At the HSE06 level, LiCuO2 (space group P21/c, no. 14) shows a calculated electronic band gap of 2.39 eV.
At the PBE level, B2 rhodium aluminide shows a bulk modulus B0 of 196 GPa.
According to LDA, La2MgO4 (space group Cmce) has an electronic contribution to the dielectric constant of 4.87, a lowest optical phonon frequency ω_opt(Γ) of 68 1/cm, a maximum zone-center phonon frequency with LO-TO splitting of 733 1/cm, a birefringence in the static limit of 2.58 and a lowest IR-active phonon frequency of 99 1/cm.
At the r2SCAN level, Ti2Ni2InSb (space group R3m, no. 160) shows a ρ_calc of 7.22 g/cm^3, an E_coh of 4.42 eV/atom and an electronic DOS g(EF) of 0.301 per eV per atom.
At the VASP (PBEsol) level, BP (dopant: Be, doping density: 10^19/cm³, growth: 1100 °C at anion share 0.25) (remark: in holes, at the solubility limit) shows a log10 of the maximum achievable doping in cm⁻³ of 19.76.
At the r2SCAN level, Ru2TaIn (space group Fm-3m, no. 225) shows a ρ_calc of 13.04 g/cm^3 and an E_coh of 6.17 eV/atom.
At the r2SCAN+U+rVV10 level, MgCo2Cl6 (space group Pnnm) shows a ρ_calc of 3.22 g/cm^3 and an energy relative to competing phases of 36 meV atom⁻¹.
According to r2SCAN, H2B4O7 (space group P21, no. 4) has a ρ_calc of 2.85 g/cm^3, an energy relative to competing phases of 57 meV atom⁻¹ and an E_coh of 5.95 eV/atom.